Calculated properties

Within PBEsol, HfTaTi6Si8 (Pmm2) is found to have a volume of the unit cell (Z = 1) of 234.5 Å³.